PBEsol, with HSE06's band energies run on tetragonal Sn2CdBeP4 in No. 82 finished: hole weighted mobility μw (mobility × DOS mass^(3/2)) = 110 cm²/(V s), basal-plane hole mobility (tetragonal, trigonal or hexagonal crystal) = 370 cm²/(V s)